Computed values

[r2SCAN] zinc-blende MgS, self-trapped electron polaron (remark: no self-trapped carrier was found): trapping energy = 0.00 eV